Simulation summary

1. tungsten diselenide (WSe₂) (space group #194), N in an interstitial position (Nᵢ): r²SCAN+rVV10, against HSE06's band edges (remark: relaxed again to a volume 9% larger than its try's) E_C − E_D 1.40 eV, acceptor charge transition level referenced to the VBM 0.65 eV, energy separation between the deepest defect level and the nearest band edge 0.65 eV
2. NiB₂ (space group #59): MS-B86bl mean atomic volume 7.9 A^3/atom